Simulation summary

[r2SCANh] InGaS3 [#169]: optical permittivity ε_opt = 5.20, minimum optical phonon frequency at q = 0 = 40 cm^-1, highest Γ-point phonon frequency including LO–TO splitting = 399 cm^-1
[DFT-r2SCAN] CdZnS2 [#31]: optical permittivity ε_opt = 5.44, ionic permittivity = 3.45, real part of the refractive index = 2.33, birefringence Δn = 0.030, R (below Eg) = 0.160, electronic polarisability = 12.7 Å³ per formula unit
[DFT-HSE06] SrS3 (strontium trisulfide) [#41]: optical permittivity ε_opt = 4.59, real part of the refractive index = 2.14, birefringence Δn = 0.086, R (below Eg) = 0.132, electronic polarisability = 12.8 Å³ per formula unit
[PBE0] ordered Hf0.25Zr0.75O2 [#121]: optical permittivity ε_opt = 4.64, minimum optical phonon frequency at q = 0 = 72 cm^-1, highest Γ-point phonon frequency including LO–TO splitting = 751 cm^-1
[r2SCAN and r2SCAN+rVV10] C5H9N2O8Tb [C2221]: optical permittivity ε_opt = 2.48, ionic permittivity = 3.45, real part of the refractive index = 1.57, birefringence Δn = 0.075, R (below Eg) = 0.050, electronic polarisability = 20.2 Å³ per formula unit
[DFT-HSE06] BaZn2(BO3)2 [#2]: optical permittivity ε_opt = 2.80, real part of the refractive index = 1.67, birefringence Δn = 0.099, R (below Eg) = 0.064, electronic polarisability = 13.2 Å³ per formula unit
[DFT-r2SCAN] RbAlF4 (rubidium tetrafluoroaluminate) [#127]: optical permittivity ε_opt = 2.02, ionic permittivity = 4.28, real part of the refractive index = 1.42, birefringence Δn = 0.012, R (below Eg) = 0.030, electronic polarisability = 4.99 Å³ per formula unit
[DFT-HSE06] TeSe4 [#9]: optical permittivity ε_opt = 9.59, real part of the refractive index = 3.10, birefringence Δn = 0.937, R (below Eg) = 0.262, electronic polarisability = 28.5 Å³ per formula unit
[DFT-HSE06] Ruddlesden–Popper NaPrTiO4: optical permittivity ε_opt = 3.92, real part of the refractive index = 1.98, birefringence Δn = 0.069, R (below Eg) = 0.108, electronic polarisability = 10.7 Å³ per formula unit
[DFT-HSE06] FeZrCl6 [#15]: optical permittivity ε_opt = 3.35, real part of the refractive index = 1.83, birefringence Δn = 0.160, R (below Eg) = 0.086, electronic polarisability = 21.0 Å³ per formula unit
[DFT-HSE06] InAl(BO3)2 [#148]: optical permittivity ε_opt = 3.19, real part of the refractive index = 1.79, birefringence Δn = 0.087, R (below Eg) = 0.080, electronic polarisability = 9.20 Å³ per formula unit
[HSE06, on the structure from r2SCAN+U] Li8CoO6 [#185]: optical permittivity ε_opt = 3.26